First-principles data

r2SCAN meta-GGA predicts that ZrTi2Fe (P4/mmm) has an absorption cross section per unit volume of a small sphere in water from 400 to 700 nm of 13 μm²/μm³ and an absorption cross section per unit volume of a small sphere in water from 700 to 1350 nm of 4.4 μm²/μm³.